Q: What does r²SCAN give for the Te 3d core level of cubic tin telluride (reference: NiTe2, in space group 164)?
A: The Fermi-referenced E_B is 573.25 eV, the core-level shift is 0.63 eV, the initial-state term of the binding energy shift ΔE_B is -0.05 eV and the final-state contribution to the CLS is 0.68 eV.

Task: estimate the r²SCAN result for the S 2p core level of Hg5Te4S [R3m] (reference: 2H-TaS2, in space group 194).
Answer: Fermi-referenced E_B 161.36 eV, core-level shift 0.55 eV, initial-state term of the binding energy shift ΔE_B 0.77 eV and final-state contribution to the CLS -0.23 eV

Task: estimate the HSE result for the S 2p3/2 core level of zirconium monosulfide (ZrS) [P4/nmm, #129].
Answer: Fermi-referenced E_B 162.78 eV

Q: What does r²SCAN give for the Al 2p core level of aluminum diboride (AlB₂) [P6/mmm, #191] (reference: aluminium, in space group 225)?
A: The Fermi-referenced E_B is 74.14 eV, the core-level shift is 1.44 eV, the initial-state term of the binding energy shift ΔE_B is 1.33 eV and the final-state contribution to the CLS is 0.11 eV.

Task: estimate the r²SCAN result for the Pt 4f core level of Pt₈In₂As [P4/mmm, #123] (reference: platinum, in space group 225).
Answer: Fermi-referenced E_B 71.24 eV, core-level shift 0.17 eV, initial-state term of the binding energy shift ΔE_B -0.33 eV and final-state contribution to the CLS 0.50 eV

Task: estimate the r²SCAN result for the Nb 3d core level of niobium gallium carbide MAX phase [P6₃/mmc, #194] (reference: niobium, in space group 229).
Answer: Fermi-referenced E_B 203.43 eV, core-level shift 1.13 eV, initial-state term of the binding energy shift ΔE_B 1.11 eV and final-state contribution to the CLS 0.03 eV

Q: What does r²SCAN give for the S 2p core level of copper germanium sulfide (Cu₂GeS₃) [Imm2, #44] (reference: 2H-TaS2, in space group 194)?
A: The Fermi-referenced E_B is 162.63 eV, the core-level shift is 1.82 eV, the initial-state term of the binding energy shift ΔE_B is 1.53 eV and the final-state contribution to the CLS is 0.28 eV.

Q: What does r²SCAN give for the Pd 3d core level of D023 MnPd₃ (reference: palladium, in space group 225)?
A: The Fermi-referenced E_B is 335.49 eV, the core-level shift is 0.41 eV, the initial-state term of the binding energy shift ΔE_B is 0.03 eV and the final-state contribution to the CLS is 0.38 eV.

Q: What does HSE give for the Cu 2p3/2 core level of LaCu₂ [P6/mmm, #191]?
A: The Fermi-referenced E_B is 930.64 eV.

Task: estimate the r2SCAN+U result for the V 2p3/2 core level of perovskite SrVO₃.
Answer: Fermi-referenced E_B 515.06 eV

Task: estimate the r²SCAN result for the Nb 3d core level of Nb₃Se₅ [P1, #1] (reference: niobium, in space group 229).
Answer: Fermi-referenced E_B 203.96 eV, core-level shift 1.66 eV, initial-state term of the binding energy shift ΔE_B 1.72 eV and final-state contribution to the CLS -0.06 eV